Simulation summary

Task: estimate the r2SCAN+rVV10 result for a P6_3/mmc Hf (0001)/Pm-3m BaMoO3 (111) stack.
Answer: work per unit area to separate the interface into two free surfaces 2.98 J/m², shortest nearest-neighbor distance across the interface 2.10 Å and Φ(Hf) − Φ(BaMoO3) 0.48 eV

Task: estimate the r2SCAN+rVV10 result for a P6_3/mmc MnAs (10-10)/P2_1/c SrNb2O6 (010) stack (remark: this method failed a lab check: work of separation).
Answer: work per unit area to separate the interface into two free surfaces 0.55 J/m²

Task: estimate the r2SCAN+rVV10 result for Sn (100) in contact with C-ended MoC (0001).
Answer: reversible work per unit area to separate the interface into two free surfaces 2.91 J/m², work of adhesion (capped at twice the metal surface energy) 1.19 J/m², equilibrium wetting angle θeq 0 deg and interface spacing 1.81 Å

Task: estimate the r2SCAN+rVV10 result for a Pm-3m KMgH3 (110)/Pnma CaZrO3 (100) stack.
Answer: work per unit area to separate the interface into two free surfaces 2.01 J/m², shortest nearest-neighbor distance across the interface 2.01 Å and interface dipole Δ 0.261 eV

Q: What does r2SCAN+rVV10 give for Pnma YF3(010) on Fm-3m SnTe(110)?
A: The work per unit area to separate the interface into two free surfaces is 0.388 J/m², the shortest nearest-neighbor distance across the interface is 2.76 Å and the interface dipole Δ is 0.180 eV.

Q: What does r2SCAN+rVV10 give for a Fm-3m HoTe (100)/Cmcm InPO4 (112) stack (remark: this method failed a lab check: work of separation)?
A: The work per unit area to separate the interface into two free surfaces is 1.79 J/m².

Task: estimate the r2SCAN+rVV10 result for an Imma Zn2SnO4 (101) [spinel (111)]/R-3 CaSnO3 (01-12) stack.
Answer: work per unit area to separate the interface into two free surfaces 1.66 J/m², shortest nearest-neighbor distance across the interface 1.93 Å and interface dipole Δ -0.13 eV

Q: What does r2SCAN+rVV10 give for Im-3m Na(110) on P21/c MoO2(010)?
A: The work per unit area to separate the interface into two free surfaces is 1.48 J/m², the shortest nearest-neighbor distance across the interface is 2.18 Å and the Φ(Na) − Φ(MoO2) is -3.07 eV.